DFT results

Formula	Symmetry	Theory	Elastic constant (C11) [GPa]	Elastic constant (C12) [GPa]	Elastic constant (C13) [GPa]	Elastic constant (C22) [GPa]	Elastic constant (C23) [GPa]	Elastic constant (C33) [GPa]
C8H7NO4S	P-1	r2SCAN+rVV10	16.8	7.6	8.5	45.4	17.5	29.1